First-principles data

Task: estimate the r²SCAN result for Cd1 H2 O2 (Cm) (biaxially strained by +1% in the (001) plane).
Answer: longest Cd bond length in the first coordination shell 2.436 Å and out-of-plane strain ε<sub>⊥</sub> for the (001) orientation -1.252 %

Q: What does GGA-PBEsol give for sodium lutetium niobium oxide (NaLu<sub>2</sub>NbO<sub>6</sub>) (R3) (75% unlike-species pairs, R3 ordering)?
A: The V/N is 12.9 Å^3/atom.

Q: What does r²SCAN give for intermetallic Ti<sub>4</sub>Ta<sub>2</sub>WMo<sub>2</sub> (P-1)?
A: The principal EFG component V<sub>zz</sub> at the Mo site is -4.60 ×10²¹ V/m², the asymmetry parameter of the electric field gradient at Mo is 0.19, the magnitude of C<sub>Q</sub>(Mo) is 2.45 MHz and the max. NQR freq. (Mo) is 0.728 MHz.

Task: estimate the r²SCAN+rVV10 result for bismuth manganese indium selenide (BiMnIn<sub>2</sub>Se<sub>6</sub>) (C2/c) (remark: metallic, and in good metals electrons carry most of the heat).
Answer: B/G 3.56, longitudinal wave velocity 3.37 km s⁻¹, speed of sound (transverse waves) 1.53 km s⁻¹, average elastic wave velocity v<sub>m</sub> 1.72 km s⁻¹, Debye temperature 171 K and κ<sub>min</sub> 0.40 W m⁻¹ K⁻¹

Q: What does r²SCAN give for plutonium iridium silicide (PuIr<sub>6</sub>Si<sub>4</sub>) (P-6m2)?
A: The silicon 3p occupation number per atom is 2.7 and the occupied Si 3p band centre relative to E<sub>F</sub> is -5.10 eV.

Task: estimate the GGA-PBEsol result for titanium gallium carbide (Ti<sub>6</sub>Ga<sub>2</sub>C) (P4/mmm).
Answer: elastic stiffness constant C<sub>33</sub> 201.0 GPa, elastic stiffness constant C<sub>44</sub> 86.68 GPa, VRH Poisson's ratio 0.259, isotropic aggregate V<sub>P</sub> 6.763 km s⁻¹, transverse sound velocity v<sub>t</sub> of the polycrystalline aggregate 3.859 km s⁻¹ and Θ<sub>D</sub> (elastic) 520.8 K

Q: What does r²SCAN give for intermetallic Mg<sub>6</sub>ZnGa (Amm2)?
A: The number of electrons per f.u. not assigned to any atom is 2.56.

Task: estimate the r²SCAN+U result for Fe3 Nb1 Ni2 O24 P6 (R3).
Answer: average QTAIM atomic volume of Ni 10.4 Å3, average QTAIM atomic volume of Fe 7.5 Å3, average QTAIM atomic volume of Nb 8.9 Å3, average QTAIM atomic volume of P 2.8 Å3 and average QTAIM atomic volume of O 15.1 Å3

Task: estimate the r²SCAN result for barium calcium magnesium telluride (BaCaMgTe<sub>3</sub>) (Cmcm).
Answer: net magnetic moment μ 0.00 Bohr magnetons per atom

Q: What does r²SCAN+rVV10 give for barium rhodium indium nitride (Ba<sub>2</sub>RhInN) (P4/mmm)?
A: The CIE L* is 77, the a* is 1, the CIE b* is 4 and the C* (CIELAB color) is 4.

Q: What does PBEsol+DMFT give for Co2NiIn3 (P4/mmm)?
A: The maximum long-time d-shell magnetic moment in the paramagnetic phase is 0.424 Bohr magnetons, the largest unscreened (instantaneous) d-shell local moment is 1.415 Bohr magnetons and the quasiparticle mass renormalisation is 1.758.

Task: estimate the r²SCAN+U result for pyrochlore-type tungstic oxide.
Answer: formation energy from the elements -2.15 eV per atom
In the lab, WO3 (monoclinic, P21/c) shows a formation enthalpy of -842.7 kJ/mol (298 K).